DFT results

At the r²SCAN+U level, CuNiCoF6 (C2/c) shows a volume of the unit cell of 404.3 Å³ and a number of formula units Z of 4. According to RPBE+D3, cubic indium phosphide (F-43m, cubic) has a volume of the unit cell of 208.8 Å³ and a number of atoms in the cell of 8. At the r²SCAN+rVV10 level, K2PuSnBr8 (P2/m) shows a volume of the unit cell of 436.8 Å³ and a number of formula units Z of 1. According to r2SCAN, TlAu2C3N3 (Cm, monoclinic) has a volume of the unit cell of 355.3 Å³ and a number of atoms in the cell of 18. According to r2SCAN, Au2TeS (Cm, monoclinic) has a volume of the unit cell of 207.4 Å³, a number of formula units Z of 2 and a volume per atom of 25.92 Å³. According to r²SCAN+rVV10, InPtGe (P4/nmm, tetragonal) has a volume of the unit cell of 118.3 Å³, a number of atoms in the cell of 6 and a volume per atom of 19.71 Å³. According to PBEsol, ZrHf3C2 (Pm, monoclinic) has a volume of the unit cell (6 atoms) of 96.83 Å³ and a volume per atom of 16.14 Å³. According to r2SCAN, beta-BiFeO3 (Pnma) (remark: not the ground state) has a volume of the unit cell of 241.7 Å³, a number of atoms in the cell of 20 and a volume per atom of 12.09 Å³. At the PBE level, Ni6Fe3PrAs5 (Ama2, orthorhombic) shows a volume of the unit cell of 865.8 Å³ and a number of atoms in the cell of 60. At the rMS-RPBEl level, CoFeLaP2 (I-4m2, tetragonal) shows a volume of the unit cell of 156.7 Å³, a number of atoms in the cell of 10 and a volume per atom of 15.67 Å³. According to LDA, KRbZnSe2 (Ima2) has a volume of the unit cell (Z = 4) of 575.0 Å³ and a volume per atom of 28.75 Å³. At the r2SCAN level, PdRhTe (Pnma) shows a volume of the unit cell of 218.9 Å³ and a number of atoms in the cell of 12.